Simulation summary

Crystal; Symmetry; Theory; Result
cubic Cr₃S₄; #227; DFT-r2SCAN; "volume of the unit cell (Z = 8) 1020 Å³; volume per atom 18.22 Å³"
Al5InGa2Te2Se6; Pm; PET-MAD-S 1.6+D3(BJ) (machine-learned potential); "volume of the unit cell 424.6 Å³; number of formula units Z 1"
orthorhombic MnFeNi₅Ga; #38; PET-OMat-S (machine-learned potential); "volume of the unit cell 183.8 Å³; number of formula units Z 2"
trigonal WSnS₂Se₂; #164; r2SCAN+rVV10; "volume of the unit cell 131.7 Å³; number of formula units Z 1"
rhombohedral CuAu₂GeP₂; #166; r2SCAN+rVV10; "volume of the unit cell (hexagonal axes) 721.8 Å³; number of atoms in the cell 36; volume per atom 20.05 Å³"
tetragonal La₃MoN₅; #140; DFT-r2SCAN; volume of the unit cell (36 atoms) 564.8 Å³
columbite-type nickel metavanadate; -; r2SCAN+U; "volume of the unit cell 354.2 Å³; number of atoms in the cell 36; volume per atom 9.840 Å³"
hexagonal HfZr; #187; SevenNet-0 (machine-learned potential); "volume of the unit cell 46.01 Å³; number of formula units Z 1; volume per atom 23.00 Å³"